Calculated properties

r2SCAN-L predicts that B11 TiAg [P4/nmm] (remark: doubtful: the average over energy may be far from the value at the Fermi level itself, and can even change the other way) has a D(E) averaged from about 0.4 eV below to about 0.4 eV above EF of 0.584 states/eV per atom.
r2SCAN meta-GGA gives NaBa4Bi3O12 [Im-3m] a minimum Bi–O interatomic distance of 2.00 Å, a minimum Na–O interatomic distance of 2.28 Å and a minimum Ba–O interatomic distance of 3.03 Å.
r2SCAN meta-GGA predicts that the (100) surface of EuAl2Ge [Pnma] (ending in Ge over EuAl) has an on-site magnetic moment μ of the outermost Eu atoms of 6.89 Bohr magnetons.
r2SCAN with HSE06 band edges predicts that Vac_In in InGa7N8 [Cm] has a photoluminescence linewidth at 300 K for recombination of a valence-band hole with the defect in charge state -1 of 0.34 eV.
r2SCAN+rVV10 predicts that TiP2S8 [P-4n2] has an electron band mass of 3.10 mₑ.
r2SCAN meta-GGA gives Mg2Zn3 [Fdd2] a Zn 3d projected DOS at the Fermi level (states/eV per Zn atom) of 0.006.
r2SCAN meta-GGA gives YFeCoP2 [I-4m2] a principal EFG component Vzz at the Y site of -2.51 ×10²¹ V/m², an electric field gradient asymmetry η at the yttrium nucleus of 0.07, a principal EFG component Vzz at the Fe site of 2.52 ×10²¹ V/m², an electric field gradient asymmetry η at the iron nucleus of 0.00, a principal EFG component Vzz at the Co site of -1.54 ×10²¹ V/m² and an electric field gradient asymmetry η at the cobalt nucleus of 0.00.
r2SCAN meta-GGA gives YCuSe2 [C2/m] (at 300 K) a median group velocity of heat-carrying phonons along the direction of highest thermal conductivity of 1.8 km/s and a median τ of heat-carrying phonons along the κ_max direction of 13 ps.
r2SCAN meta-GGA predicts that BaSb2O6 [Cmcm] has a G-modulus of 78 GPa and an elastic modulus (E) of 197 GPa.
r2SCAN+rVV10 gives Y2NBr3 [C2/m] a formation energy of -2.12 eV/atom.
r2SCAN meta-GGA gives LaZr2F11 [Ibam] a percent change in lattice parameter a per 1% change in volume of 0.20, a percent change in lattice parameter b per 1% change in volume of 0.16 and a Δc/c0 in percent at a ΔV/V0 of 1% of 0.64.
r2SCAN meta-GGA predicts that La6Fe11Al3 [I4cm] has a volume of 20.3 A^3/atom.
r2SCAN+rVV10 predicts that Ag2SnTe2 [C2/c] has an energy above hull (E_hull) of 102 meV/atom, a cohesive energy Ec of 3.03 eV/atom, a crystal density of 6.86 g cm⁻³ and an E_form (SOC) of -0.056 eV/atom.
r2SCAN+rVV10 and HSE06 predicts that C20H10CoN12 [P-1] has a frequency of the strongest IR mode of 3126 cm^-1, an absolute infrared intensity of the most intense band of 7239 km/mol, a total infrared intensity of 13897 km/mol and a maximum polar LO phonon wavenumber of 3209 cm^-1.
r2SCAN meta-GGA predicts that Y2NiRu3 [R-3m] has an absorption cross section per unit volume of a small sphere in water from 400 to 700 nm of 12 μm²/μm³ and an absorption cross section per unit volume of a small sphere in water from 700 to 1350 nm of 2.5 μm²/μm³.
r2SCAN+U gives Ba3BiFe2O9 [P-3m1] a bulk modulus B of 143 GPa.
DFT-LDA predicts that Mg5HgO6 [C2/m] has a formation energy of -2.37 eV/atom.
DFT-LDA gives Co2SbAsS2 [P21] an enthalpy of mixing ΔH_mix from the Pca21 end members CoAsS and CoSbS of 22.96 meV/atom.
PBEsol+DMFT predicts that Ti7Te [Fm-3m] has a largest long-lived d-shell local moment in the paramagnetic state of 0.346 Bohr magnetons, a highest instantaneous on-site magnetic moment of the d electrons of 1.700 Bohr magnetons and a ratio of the quasiparticle effective mass to the band mass of 1.247.
r2SCAN with HSE06 band edges predicts that O on P's site in SrCa4P8 [C2/m] (site 8j at 0.22 0.35 0.73) has a ZPL (e⁻ capture at q = 0) of 1.00 eV, a reorganization energy for electron capture by the q = 0 defect of 0.46 eV, a mean phonon energy ħω for electron capture at q = 0 of 37 meV, a lower bound to the Huang-Rhys S factor for electron capture at a centre in charge state 0 of 12.4, a classical electron capture barrier for charge state 0 of 0.16 eV and a PL peak position for radiative electron capture by the 0 charge state of 0.54 eV.
r2SCAN meta-GGA predicts that Sc2CoB6 [Pbam] has a μ_0M_s of 0.16 T and a DOS spin polarization at EF of 44 %.
r2SCAN+rVV10 gives Mo2CrN [P63/mmc] a formation energy of 0.04 eV/atom.
r2SCAN meta-GGA gives KPuN2 [R-3m] a L* value of 49, a CIE a* of 2, a b* coordinate in CIELAB colour space of -13 and a chroma (C*ab) of 14.
r2SCAN+U gives NaV2O4 [Pmmn] a conduction-band effective mass along c of 1.7 mₑ, an electron effective mass along [100] of 2.5 mₑ and an effective mass of electrons along the crystallographic b axis of 17 mₑ.
r2SCAN meta-GGA predicts that La2MgRh3Sn4 [P-4m2] has a number of 5d electrons per lanthanum atom in filled states of 2.1, a barycentre of the filled part of the La 5d band referenced to the Fermi energy of -2.07 eV, a number of 4f electrons per lanthanum atom in filled states of 0.2, a barycentre of the filled part of the La 4f band referenced to the Fermi energy of -1.49 eV, a number of 4d electrons per rhodium atom in filled states of 8.5 and a barycentre of the filled part of the Rh 4d band referenced to the Fermi energy of -2.17 eV.
r2SCAN meta-GGA predicts that Ru2WAl [P4/mmm] has a minimum Ru–Al interatomic distance of 2.59 Å and a minimum Ru–W interatomic distance of 2.67 Å.
r2SCAN meta-GGA predicts that C15 GdFe2 [Fd-3m] has a real dielectric function ε1(633 nm) of 0.77 and an Im(ε) at 633 nm of 25.
r2SCAN meta-GGA predicts that Ba8Bi4O17 [Cm] has an effective hole mass along a direction tilted 2° from the c axis of 0.78 mₑ, a hole effective mass along the b axis of 1.3 mₑ and a mh* (2° from a*) of 9.9 mₑ.
DFT (PBEsol) gives Mg3CdTe4 [P-43m] (under uniaxial strain of -1.5% in the [111] direction) a lowest Γ-point phonon frequency excluding acoustic modes (imaginary reported as negative) of 38.80 cm^-1, a lattice thermal conductivity at 300 K, averaged over x, y and z of 5.138 W/m·K, a basal-plane (⊥ c) lattice thermal conductivity at T = 300 K of 5.199 W/m·K, a lattice thermal conductivity κL along c at 300 K of 5.017 W/m·K and a direction-averaged lattice contribution to the thermal conductivity at 300 K with every element isotopically pure of 5.233 W/m·K.
r2SCAN meta-GGA predicts that BaIrO3 [P63mc] has a principal EFG component Vzz at the Ba site of 8.78 ×10²¹ V/m², an electric field gradient asymmetry η at the barium nucleus of 0.00, an absolute value of eQV_zz/h at the barium nucleus of 50.1 MHz, a highest nuclear quadrupole resonance frequency of barium of 25.0 MHz, a principal EFG component Vzz at the O site of -10.4 ×10²¹ V/m² and an electric field gradient asymmetry η at the oxygen nucleus of 0.08.
HSE06 hybrid DFT gives LiBSe3 [P-1] a computed E_gap of 2.30 eV.
r2SCAN meta-GGA predicts that TaNi3Se4 [P-43m] has a computed E_gap of 0.00 eV.